r²SCAN+rVV10 gives La₅Ni₂PtGa₂Si₃BrF in R3m a unit cell volume (hexagonal axes) of 1005 Å³, a number of atoms in the cell of 45 and a volume per atom of 22.33 Å³. r²SCAN+rVV10 gives Cs₂RuRh₃Sb₄ in Cm a unit cell volume of 552.4 Å³ and a number of atoms in the cell of 20. r2SCAN predicts that ThNi₅H in P3m1 has a unit cell volume (Z = 1) of 86.24 Å³. r²SCAN+rVV10 gives YZrNi₄Al₂ in P6̄m2 a unit cell volume of 122.1 Å³ and a number of formula units Z of 1. r2SCAN predicts that Ruddlesden-Popper Ba₄Zr₃S₁₀ in I4/mmm has a unit cell volume (34 atoms) of 901.7 Å³. r²SCAN+rVV10 gives Th₂PaSbO₅ in P4/nmm a unit cell volume (18 atoms) of 293.2 Å³ and a volume per atom of 16.29 Å³. r2SCAN predicts that Co₇P₂₅ in R3̄ has a unit cell volume (hexagonal axes, Z = 3) of 1393 Å³. MACE-MPA-0+D3(BJ) (machine-learned potential) gives ScNbO4 in P-4m2 a unit cell volume (6 atoms) of 63.82 Å³ and a volume per atom of 10.64 Å³. PBEsol predicts that BaSrW₂O₈ in I4̄ has a unit cell volume of 370.5 Å³, a number of formula units Z of 2 and a volume per atom of 15.44 Å³. r²SCAN+rVV10 gives In4Se3S in P63/mmc a unit cell volume of 922.2 Å³ and a number of formula units Z of 4. PBEsol gives Y3Al2InN6 in P31m a unit cell volume (Z = 1) of 177.5 Å³ and a volume per atom of 14.79 Å³. r2SCAN gives Ag₃AsCl₆ in C2/m a unit cell volume (Z = 4) of 1008 Å³ and a volume per atom of 25.20 Å³. PET-OMat-S (machine-learned potential) predicts that Mg₃ZrCu₄ in Im3̄m has a unit cell volume of 261.6 Å³, a number of atoms in the cell of 16 and a volume per atom of 16.35 Å³. r²SCAN+rVV10 predicts that Ba₄BiAs₂ in I4̄2d has a unit cell volume (28 atoms) of 1044 Å³. PBEsol gives InSnSb in F4̄3m a unit cell volume (12 atoms) of 372.0 Å³ and a volume per atom of 31.00 Å³. r2SCAN predicts that TiWRu₄Al₂ in P4/mmm has a unit cell volume (8 atoms) of 111.7 Å³ and a volume per atom of 13.96 Å³.